Y5N4 [P-3m1, No. 164] (gap: HSE06, wavelength: 365, period: 100, width: 30, height: 150) was studied in r²SCAN, with independent particles, where its n_film(365 nm) equals 2.66 and its k_film(365 nm) equals 1.00.